Computed values

Within r2SCAN, orthorhombic CsF3O2W [#74] is found to have a bulk modulus of 23 GPa.
monoclinic CeK2O8P2 [#14] was studied in r2SCAN, where its bulk over shear modulus equals 1.57, its longitudinal sound speed equals 5.24 km/s, its transverse sound speed equals 3.07 km/s, its mean sound speed equals 3.41 km/s, its Debye temperature equals 424 K and its minimum lattice thermal conductivity equals 1.1 W/(m K).